Computed values

| compound | space group | theory | remark | result |
|---|---|---|---|---|
| Ag2Au5V | I4/mmm | SevenNet-0 (machine-learned potential) | - | unit-cell volume 282.5 Å³; number of formula units Z 2 |
| Be12MgC5N2 | R-3m | r2SCAN | - | volume of the unit cell (hexagonal axes, Z = 3) 417.0 Å³; volume per atom 6.950 Å³ |
| LaCu2Zn3 | P6/mmm | PBEsol | - | volume of the conventional unit cell (6 atoms) 98.38 Å³ |
| tetragonal TlSe | I4/mcm | HSE06 | - | unit cell volume (Z = 8) 473.3 Å³ |
| AlAu2Mg | Fm-3m | PBE | - | volume of the conventional unit cell (16 atoms) 274.7 Å³ |
| Ag2LaCaAs2 | P-3m1 | r2SCAN | - | unit cell volume (Z = 1) 139.0 Å³ |
| Ru2O3 | R-3c | PET-OMat-S (machine-learned potential) | - | conventional cell volume (hexagonal axes, Z = 6) 321.3 Å³; volume per atom 10.71 Å³ |
| SnHfZn2O6 | P21/c | PBEsol | - | conventional cell volume (20 atoms) 222.2 Å³ |
| ScMn2Sn2 | I4/mmm | MACE-MPA-0 (machine-learned potential) | not the ground state | unit cell volume 198.8 Å³; number of atoms in the cell 10; volume per atom 19.88 Å³ |
| SnPbS2 | Cm | PBEsol | - | unit cell volume (Z = 6) 592.2 Å³ |
| AlZn2Hf5 | Fmmm | r2SCAN | - | unit cell volume 607.7 Å³; number of formula units Z 4; volume per atom 18.99 Å³ |
| Ga4Al2P2As3Sb | Cm | GFN1-xTB (tight binding) | - | unit-cell volume (24 atoms) 561.8 Å³; volume per atom 23.41 Å³ |
| ScAgS2 | Cm | r2SCAN | - | cell volume V (Z = 6) 469.7 Å³ |
| AlTe | R3m | rev-vdW-DF2 | - | volume of the unit cell (hexagonal axes) 377.1 Å³; number of formula units Z 6 |
| Re8Ge | I4/mmm | PBEsol | - | unit cell volume 264.1 Å³; number of atoms in the cell 18 |
| Be4ZnSe5 | R3m | r2SCAN+rVV10 | - | cell volume V (hexagonal axes, 30 atoms) 543.3 Å³ |
| BiScO4 | Cmmm | LDA | - | unit cell volume 150.5 Å³; number of atoms in the cell 12 |
| V4Cs2O9 | P42/m | r2SCAN+U | - | volume of the unit cell (Z = 2) 501.9 Å³ |
| Hg2GeSe4 | I-4 | r2SCANh | - | unit cell volume (14 atoms) 378.8 Å³ |
| Al2Se3 | Pna21 | r2SCAN | - | cell volume V 881.5 Å³; number of formula units Z 8; volume per atom 22.04 Å³ |
| AgLiB2S4 | I-4 | r2SCAN | - | conventional cell volume (Z = 2) 247.7 Å³ |
| NbMoWPt2Si6 | Cm | HSE12s | - | unit-cell volume (22 atoms) 313.9 Å³ |
| PdTlCsF6 | F-43m | r2SCAN+rVV10 | - | unit cell volume (Z = 4) 648.7 Å³; volume per atom 18.02 Å³ |
| AlAg2NaF6 | R-3 | PET-MAD-S 1.6+D3(BJ) (machine-learned potential) | - | cell volume (hexagonal axes, Z = 3) 364.4 Å³; volume per atom 12.15 Å³ |